Simulation summary

r²SCAN+rVV10 with dielectric-dependent hybrid r²SCAN band edges run on I-42d CuInSe2 (101)/I-42d ZnGeAs2 (101) heterointerface, coincidence cell 2 (remark: this method missed its lab check) finished: hole barrier from CuInSe2 into ZnGeAs2 = -0.55 eV, electron barrier from ZnGeAs2 into CuInSe2 = -0.75 eV
r²SCAN+rVV10 with HSE06 band edges run on I4/mmm Ba2SnO4 (001)/P63/mmc WSe2 (0001) heterointerface finished: hole barrier from Ba2SnO4 into WSe2 = -0.166 eV, electron barrier from WSe2 into Ba2SnO4 = 2.84 eV
r²SCAN+rVV10 with HSE06 band edges run on Pna21 BeSiN2(010) on Fm-3m KI(110) finished: hole barrier from BeSiN2 into KI = -0.704 eV, electron barrier from KI into BeSiN2 = 1.09 eV
r²SCAN+rVV10 with HSE06 band edges run on Pnma MoO3(100) on I4/mcm SrS2(001) finished: hole barrier from MoO3 into SrS2 = -2.66 eV, electron barrier from SrS2 into MoO3 = -1.83 eV
r²SCAN+rVV10 with HSE06 band edges run on Fm-3m Rb2SnCl6 (110)/Pm-3m BaSnO3 (110) heterointerface finished: hole barrier from Rb2SnCl6 into BaSnO3 = -1.12 eV, electron barrier from BaSnO3 into Rb2SnCl6 = 0.0697 eV
r²SCAN+rVV10 with HSE06 band edges run on I41/amd TiO2(101) on Cmce P(010) finished: hole barrier from TiO2 into P = -3.41 eV, electron barrier from P into TiO2 = -0.21 eV
r²SCAN+rVV10 with HSE06 band edges run on I4/mmm Sm2O2Te (103)/F-43m AlSb (110) heterointerface (remark: 4f levels left out) finished: hole barrier from Sm2O2Te into AlSb = -1.14 eV, electron barrier from AlSb into Sm2O2Te = -0.67 eV
r²SCAN+rVV10 with HSE06 band edges run on Fd-3m MgAl2O4 (100)/Fm-3m MgO (100) heterointerface finished: hole barrier from MgAl2O4 into MgO = -1.60 eV, electron barrier from MgO into MgAl2O4 = -1.02 eV
r²SCAN+rVV10 with HSE06 band edges run on P63/mmc Na3Sb(0001) on Imm2 SrSi6N8(010) finished: hole barrier from Na3Sb into SrSi6N8 = 1.41 eV, electron barrier from SrSi6N8 into Na3Sb = -2.15 eV
r²SCAN+rVV10 with HSE06 band edges run on P42/nmc ZrO2 (101)/F-43m SiC (111)B heterointerface, coincidence cell 2 finished: hole barrier from ZrO2 into SiC = -2.11 eV, electron barrier from SiC into ZrO2 = 1.35 eV [measured: the interface of ZrO2 with SiC (4H): conduction band offset = 1.6 eV (ZrO2's edge is the higher)]
r²SCAN+rVV10 with HSE06 band edges run on R-3 MgPdF6 (01-12)/Pmc21 InGaN2 (010) [wurtzite (10-10)] heterointerface finished: hole barrier from MgPdF6 into InGaN2 = -2.35 eV, electron barrier from InGaN2 into MgPdF6 = 0.29 eV
r²SCAN+rVV10 with HSE06 band edges run on Pm-3m SrTiO3 (100)/P4/nmm BiOCl (001) heterointerface finished: hole barrier from SrTiO3 into BiOCl = 1.86 eV
r²SCAN+rVV10 with HSE06 band edges run on C2/c Li3TaO4 (001)/Fd-3m MgAl2O4 (100) heterointerface finished: hole barrier from Li3TaO4 into MgAl2O4 = 0.91 eV, electron barrier from MgAl2O4 into Li3TaO4 = -0.20 eV
r²SCAN+rVV10 with HSE06 band edges run on P63mc PbI2(0001) [4H polytype] on F-43m AlAs(110) finished: hole barrier from PbI2 into AlAs = -0.92 eV
r²SCAN+rVV10 with HSE06 band edges run on Cmcm NaAlF4 (010)/P63mc ZnO (11-20) heterointerface finished: hole barrier from NaAlF4 into ZnO = -3.54 eV, electron barrier from ZnO into NaAlF4 = 3.23 eV
r²SCAN+rVV10 with HSE06 band edges run on I4/mmm CaO2 (001)/F-43m BN (100) heterointerface finished: hole barrier from CaO2 into BN = 0.217 eV, electron barrier from BN into CaO2 = -0.465 eV
r²SCAN+rVV10 with HSE06 band edges run on Cmce Bi2TeO6 (110)/R-3m RbErO2 (10-11) heterointerface (remark: 4f levels left out) finished: hole barrier from Bi2TeO6 into RbErO2 = -0.292 eV, electron barrier from RbErO2 into Bi2TeO6 = -2.42 eV
r²SCAN+rVV10 with HSE06 band edges run on Fm-3m CaTe(100) on P42/mnm TiO2(100) finished: hole barrier from CaTe into TiO2 = 2.92 eV, electron barrier from TiO2 into CaTe = 1.57 eV
r²SCAN+rVV10 with HSE06 band edges run on F-43m BAs (110)/F-43m ZnTe (110) heterointerface finished: hole barrier from BAs into ZnTe = 0.479 eV, electron barrier from ZnTe into BAs = 0.199 eV
r²SCAN+rVV10 with HSE06 band edges run on Fm-3m Mg2Sn (111)/P4/nmm LaCuOS (101) heterointerface finished: hole barrier from Mg2Sn into LaCuOS = 2.22 eV, electron barrier from LaCuOS into Mg2Sn = -0.59 eV
r²SCAN+rVV10 with HSE06 band edges run on F-43m LiAlSi(110) on C2/m AlWO4(20-1) finished: hole barrier from LiAlSi into AlWO4 = 1.90 eV, electron barrier from AlWO4 into LiAlSi = 0.0285 eV
r²SCAN+rVV10 with HSE06 band edges run on Pnnm CaCl2 (100)/F-43m GaAs (110) heterointerface, coincidence cell 2 finished: hole barrier from CaCl2 into GaAs = -3.72 eV, electron barrier from GaAs into CaCl2 = 2.02 eV
r²SCAN+rVV10 with HSE06 band edges run on Fm-3m Na2S (111)/Fd-3m Ge (111) heterointerface finished: hole barrier from Na2S into Ge = -2.76 eV, electron barrier from Ge into Na2S = 0.159 eV
r²SCAN+rVV10 with HSE06 band edges run on P63/mmc MoTe2(0001) on R3m InSe(0001) finished: hole barrier from MoTe2 into InSe = 0.524 eV, electron barrier from InSe into MoTe2 = 0.609 eV